First-principles data

Hf2Zr3In3 [Immm]
functional: r²SCAN
unscreened intraband plasma energy: 2.68 eV
minimum principal-axis bare plasma energy ħω_p,min: 2.42 eV
lowest volume plasmon energy Ep: 14.48 eV
plasmonic FOM (−Re ε/Im ε) at 633 nm: 0.00
total solar absorptance of an opaque surface: 44 %
luminous transmittance T_lum for a 10 nm thin film: 24 %

SrLa2AlO [P4/mmm]
functional: r2SCAN+rVV10
unscreened intraband plasma energy: 3.07 eV
minimum principal-axis bare plasma energy ħω_p,min: 2.58 eV
lowest volume plasmon energy Ep: 11.91 eV
plasmonic FOM (−Re ε/Im ε) at 633 nm: 0.35
total solar absorptance of an opaque surface: 44 %
luminous transmittance T_lum for a 10 nm thin film: 32 %

Sr2AgGa5 [Cmcm]
functional: r²SCAN
unscreened intraband plasma energy: 3.39 eV
minimum principal-axis bare plasma energy ħω_p,min: 2.29 eV
lowest volume plasmon energy Ep: 12.05 eV
plasmonic FOM (−Re ε/Im ε) at 633 nm: 0.08
total solar absorptance of an opaque surface: 39 %
luminous transmittance T_lum for a 10 nm thin film: 21 %

Be4B [P4/nmm]
functional: r²SCAN
unscreened intraband plasma energy: 6.55 eV
minimum principal-axis bare plasma energy ħω_p,min: 4.46 eV
total solar absorptance of an opaque surface: 43 %
luminous transmittance T_lum for a 10 nm thin film: 48 %
spectral extent of optical hyperbolicity: 0.61 eV
absorptive part ε2 of the interband dielectric function averaged from 800 to 2500 nm: 5.0

LaNiP2 [I-4m2]
functional: r²SCAN
unscreened intraband plasma energy: 4.01 eV
minimum principal-axis bare plasma energy ħω_p,min: 3.81 eV
lowest volume plasmon energy Ep: 15.93 eV
total solar absorptance of an opaque surface: 54 %
luminous transmittance T_lum for a 10 nm thin film: 37 %
spectral extent of optical hyperbolicity: 0.00 eV

Mg3PdGa3Si2 [P-62m]
functional: r²SCAN
unscreened intraband plasma energy: 4.65 eV
minimum principal-axis bare plasma energy ħω_p,min: 4.22 eV
lowest volume plasmon energy Ep: 15.18 eV
total solar absorptance of an opaque surface: 39 %
luminous transmittance T_lum for a 10 nm thin film: 13 %
spectral extent of optical hyperbolicity: 0.00 eV

BaTaS3 [P63/mmc]
functional: r²SCAN
unscreened intraband plasma energy: 2.45 eV
minimum principal-axis bare plasma energy ħω_p,min: 1.40 eV
lowest volume plasmon energy Ep: 1.45 eV
width Δ(ħω) of the transparency band above the plasmon: 0.90 eV
total solar absorptance of an opaque surface: 71 %
luminous transmittance T_lum for a 10 nm thin film: 61 %

Ti2AlSn [P4/mmm]
functional: r²SCAN
unscreened intraband plasma energy: 4.09 eV
minimum principal-axis bare plasma energy ħω_p,min: 3.58 eV
lowest volume plasmon energy Ep: 16.34 eV
total solar absorptance of an opaque surface: 45 %
luminous transmittance T_lum for a 10 nm thin film: 31 %
spectral extent of optical hyperbolicity: 0.00 eV